Simulation summary

## YbIn2P2 in #166
r²SCAN results
formation energy: -0.78 eV/atom

## Pb2SBr2 in #63
r2SCAN+rVV10 results
volume: 31.0 Å³/atom

## tin(II) sulfide in #19, absolute temperature 300 K
r2SCAN+rVV10 results
median free path (heat carriers): 26 nm
median speed (heat carriers): 1.6 km/s
median lifetime (heat carriers): 16 ps

## BaMgAu2Al2 in #164
PET-MAD-S 1.6 (machine-learned potential) results
formation energy: -0.65 eV/atom

## Pt3Pd in #139, +3% biaxial strain in (001), no Poisson relaxation
r²SCAN results
density of states within about 0.2 eV of the Fermi level: 1.844 states/eV per atom
mean Fermi velocity: 2.840 10⁵ m/s
energy relative to the unstrained cell: 40.33 meV/atom
mean in-plane stress, positive in tension: 12.94 GPa

## CdP2 in I4122
r²SCAN results
mean phonon frequency (Cd): 95 cm-1
mean phonon frequency (P): 296 cm-1

## Zr3SnC in #63
r²SCAN results
colour CIELAB (L*): 72
colour CIELAB (a*): 3
colour CIELAB (b*): -2
colour CIELAB (C*): 4

## Y2SH4 in #166
r²SCAN results
static dielectric constant: 16.2

## FePd2Ga7 in #139, double counting: fixed, bands: pbesol, kelvin: 600
PBEsol+DMFT at 600 K with a fixed double counting results
magnetic ions' share of the states at the poorer edge of the gap by DMFT, taken as 0 if there is no gap or a wide band sets it: 0.00 %

## monoclinic gallia, F-Fe pair (F_{O}–Fe_{Ga})
PBE0 results
binding energy (positive if they attract) (F_O(+1) + Fe_Ga(+1) → F_O–Fe_Ga(+2)): -0.31 eV
binding energy (positive if they attract) (F_O(+1) + Fe_Ga(0) → F_O–Fe_Ga(+1)): 0.01 eV
binding energy (positive if they attract) (F_O(+1) + Fe_Ga(-1) → F_O–Fe_Ga(0)): 0.75 eV

## Cs4PuF7 in #12
r²SCAN results
calculated band gap: 1.32 eV

## HfTiN2 in #166
r²SCAN results
states at the Fermi level: 0.39 per eV per atom

## half-Heusler ScNiSb in F-43m, Sc vacancy, in the growth that favours it most
r2SCAN with HSE06 band edges results
remark: further charges may be stable
formation energy with Fermi level at valence band top (charge -1): 1.76 eV
formation energy with Fermi level at valence band top (charge -2): 1.79 eV
formation energy with Fermi level at valence band top (charge -3): 1.94 eV

## LiAgIrF6 in #15, 193Ir Mössbauer spectrum
r²SCAN results
isomer shift against Ir metal (Ir): -1.84 mm/s

## BiO2 in C2/c, holes
r2SCAN with spin–orbit coupling results
Seebeck coefficient at 600 K (doping 1e+18 per cm³): 805 μV/K
Seebeck coefficient at 600 K (doping 1e+19 per cm³): 606 μV/K
Seebeck coefficient at 600 K (doping 1e+20 per cm³): 408 μV/K
Seebeck coefficient at 600 K (doping 1e+21 per cm³): 210 μV/K

## Nb2SiTe4 in #14, As replacing Te (As_{Te}), crystallographic site 4e, x/a = 0.38, y/b = 0.52, z/c = 0.62
r2SCAN+rVV10 with HSE06 band edges results
transition level above valence band (0/-1): 0.09 eV
transition level below conduction band (0/-1): 0.29 eV

## MnNiRhSn in F-43m, 119Sn Mössbauer spectrum
r²SCAN results
isomer shift against CaSnO3 or SnO2 (Sn): 1.25 mm/s
quadrupole splitting (Sn): 0.00 mm/s

## TbSeBr in #59
r2SCAN+rVV10 results
density: 5.72 g/cm³
energy above competing phases: 8 meV/atom

## KGaCl4 in Pnna, at 300 K
r2SCAN+rVV10 results
median free path (heat carriers): 4.7 nm
median speed (heat carriers): 1.5 km/s
median lifetime (heat carriers): 3.0 ps

## CaLaInGa in #216
r²SCAN results
states at the Fermi level per eV per atom of its element (Ca 3d): 0.43
states at the Fermi level per eV per atom of its element (La 5d): 0.67
states at the Fermi level per eV per atom of its element (La 4f): 0.17
states at the Fermi level per eV per atom of its element (In 5s): 0.045
states at the Fermi level per eV per atom of its element (In 5p): 0.54
states at the Fermi level per eV per atom of its element (Ga 4s): 0.059

## La2Ir5B4 in Fmmm
r²SCAN results
density of states within about 0.4 eV of the Fermi level: 0.249 states/eV per atom

## FeSc2AlO6 in #187
r2SCAN+U results
magnetisation with spins free to turn: 0.00 T
net moment per magnetic atom with spins free to turn: 0.00 μB

## B2CS in I-42d, Be on B's site, in the growth that favours it most
r2SCAN with HSE06 band edges results
formation energy with Fermi level in mid gap: 1.91 eV

## Pu3TeBr7 in P3m1
r2SCAN+rVV10 results
distance to the next valence band of its spin: 0.00 eV
distance to the valence top of the other spin: 0.87 eV